Crystal  Space group  Method  Result
GaBSb2  P-4m2  GGA-PBEsol  unit cell volume 90.96 Å³; number of atoms in the cell 4
Ta2TeSe  R3m  optB86b-vdW  unit cell volume (hexagonal axes) 271.4 Å³; number of formula units Z 3
Tm(SeO3)Br  P21/m  r²SCAN  unit cell volume (Z = 2) 247.4 Å³
SrMgZn2Ge2  P-3m1  PET-OMat-S (machine-learned potential)  unit cell volume 127.3 Å³; number of formula units Z 1
Er6Cu16Al7  Fm-3m  r²SCAN  unit cell volume 1801 Å³; number of formula units Z 4; volume per atom 15.53 Å³
In4SbP3  P-43m  LAK  unit cell volume 233.8 Å³; number of formula units Z 1; volume per atom 29.22 Å³
NiSi  Cmmm  GGA-PBEsol  unit cell volume (Z = 2) 44.22 Å³
InGaAl2Sb4  P-4m2  PBEsol+D3  unit cell volume 237.4 Å³; number of formula units Z 1